NaNdTiO4 (space group P4/nmm), point defect Na_Nd, defect formation energy minimized over growth conditions; r2SCAN with HSE06 band edges (remark: The perfect crystal gains by a distortion that a defect or a carrier set off in another calculation, so it is probably unstable at 0 K, and these numbers are for the undistorted form); formation energy at the VBM for charge state 0 3.80 eV; formation energy at the VBM for charge state -1 4.05 eV; formation energy at the VBM for charge state -2 5.35 eV
InPS4 (space group I-4), point defect S_In, defect formation energy minimized over growth conditions; r2SCAN with HSE06 band edges; formation energy at the VBM for charge state +3 0.65 eV; formation energy at the VBM for charge state +2 0.65 eV; formation energy at the VBM for charge state +1 0.91 eV; formation energy at the VBM for charge state 0 1.58 eV; formation energy at the VBM for charge state -1 2.94 eV